## Ca6HfO8 (space group Fm-3m), (100) surface, ending in O over Ca4O2, from the bulk band edges
HSE06 results
surface electron affinity (EA): -0.40 eV